First-principles data

[PBEsol on HSE06 bands] rhombohedral MoS2, p-type carriers (remark: The mobility isn't shown to be converged with the carriers' mesh of wavevectors): effective DOS N_eff (T = 300 K) = 1.5 ×10¹⁹ per cm³, modelled thermopower at 300 K for a carrier density of 1 × 10¹⁸ cm⁻³ = 410 μV K⁻¹, modeled (S²σ)_max at 300 K = 25 μW/(cm K²), ion-clamped dielectric constant = 10.8, static dielectric constant ε0 = 11.0
[r²SCAN] Mn2Pt9Bi in P4/mmm, No. 123: magnitude of CQ(Bi) = 188 MHz, Bi NQR frequency ν_NQR (highest line) = 31.3 MHz
[r²SCAN] YScPt2 in P4/mmm, No. 123: reflectance at a wavelength of 450 nm = 31 %, reflectance at a wavelength of 550 nm = 49 %, reflectance at a wavelength of 633 nm = 59 %, reflectance at a wavelength of 650 nm = 61 %
[PET-OMat-S+D3(BJ) (machine-learned potential)] BeCd6SeTe6 in R3m, No. 160: mean atomic volume = 32.1 Å^3/atom
[HSE06 with spin–orbit coupling] Ba2CaGa2As4 in C2/m, electrons: peak thermoelectric power factor per relaxation time at 300 K for a thermopower magnitude of 100 μV/K or more = 10 ×10¹⁰ W/(m K² s)
[r²SCAN+rVV10] La4N2Se3 in C2/c: average volume of lanthanum atoms by Bader partitioning = 21.9 Å^3, average volume of nitrogen atoms by Bader partitioning = 17.1 Å^3, average volume of selenium atoms by Bader partitioning = 34.9 Å^3
[r²SCAN] Pt3Ni in I4/mmm, No. 139, (1 0 0)-oriented surface, 7.7 Å thick film (remark: doubtful: it includes the strain energy of another functional's geometry): surface energy per unit area = 2.06 J/m^2
[r²SCAN] Ni5RhCu2 in Immm, No. 71: electronic DOS at the Fermi energy = 0.96 per eV per atom